DFT results

* orthorhombic SrCaAu2As2 (Pmma): r2SCAN+rVV10 incompressibility 69 GPa
* tetragonal aluminum niobate (AlNbO4) (I41md): DFT-r2SCAN incompressibility 229 GPa
* trigonal Zr36Cd18N19 (P3m1): DFT-r2SCAN incompressibility 128 GPa
* hexagonal Zr2AgZn6 (P6/mmm): DFT-PBEsol incompressibility 108 GPa